DFT results

formula  space group  method  DOS(E$_{F}$) [per eV per atom]
SrNiRhGe$_{2}$  I-4m2  DFT-r2SCAN  0.52
PdAgZn$_{4}$  C2/m  DFT-r2SCAN  0.24
Y$_{2}$Rh$_{3}$PtGe$_{4}$  P-4m2  DFT-r2SCAN  0.37
Mn$_{2}$Te$_{2}$Se  R-3m  r2SCAN+rVV10  0.28
Fe$_{2}$CoNi$_{3}$  Cmmm  DFT-r2SCAN  0.49
Sr$_{2}$Pt$_{3}$InAl$_{4}$  P-4m2  DFT-r2SCAN  0.52
MoZn$_{2}$  Fd-3m  DFT-r2SCAN  0.33
BaSrZn10  Pmmm  DFT-r2SCAN  0.37
Sc4RhAg3  P4/mmm  DFT-r2SCAN  0.72
YZrPSe  R3m  DFT-r2SCAN  0.27
ZrTi$_{3}$  Pmm2  DFT-r2SCAN  0.88
Hf$_{6}$CuSb$_{2}$  P-62m  DFT-r2SCAN  0.65